Simulation summary

Lu2GeWO8 (I-4) by hybrid DFT (HSE06) → conventional cell volume (24 atoms) 276.5 Å³
tetragonal Sc3TiRh4 (P4/mmm, no. 123) by DFT (r2SCAN) → unit cell volume 129.0 Å³, number of formula units Z 1, volume per atom 16.12 Å³
Pt4BeZn3 (P4/mmm) by DFT (r2SCAN) → cell volume (8 atoms) 107.6 Å³
hexagonal CdAl (P6_3/mmc, no. 194) by r2SCAN+rVV10 → conventional cell volume (Z = 6) 226.6 Å³
orthorhombic Sr3GaP3 (Cmce, no. 64) by DFT (r2SCAN) → volume of the unit cell (Z = 8) 1499 Å³
tetragonal La2VAlO6 (P4/mmm, no. 123) by DFT (r2SCAN) → unit cell volume 113.7 Å³, number of formula units Z 1
orthorhombic La2Os2Rh3B4 (Fmmm, no. 69) by DFT (r2SCAN) → unit cell volume (Z = 4) 633.6 Å³
Mn5Ge3N (P63/mcm) by DFT (r2SCAN) → conventional cell volume (18 atoms) 236.2 Å³, volume per atom 13.12 Å³
GeSi3O8 (Immm) by WC → unit cell volume 200.2 Å³, number of formula units Z 2
rhombohedral Mg3NpO6 (R-3, no. 148) by r2SCAN+U → volume of the conventional unit cell (hexagonal axes) 714.6 Å³, number of formula units Z 6
CdHg4S3Te2 (Cm) by DFT (r2SCAN) → volume of the conventional unit cell 588.3 Å³, number of formula units Z 2, volume per atom 29.41 Å³
orthorhombic C3HO6Tb (Pnma, no. 62) by r2SCAN+rVV10 → unit-cell volume 480.0 Å³, number of formula units Z 4
SrPb3 (Pm-3m) by WC → cell volume (4 atoms) 123.3 Å³
tetragonal NaCoAs (P4/nmm, no. 129) by DFT (r2SCAN) → volume of the unit cell 104.6 Å³, number of atoms in the cell 6
B2 AlRu (Pm-3m, no. 221) by DFT (PBE) → unit cell volume 27.11 Å³, number of atoms in the cell 2, volume per atom 13.56 Å³
Ir by DFT (r2SCAN) → cell volume V 56.92 Å³, number of atoms in the cell 4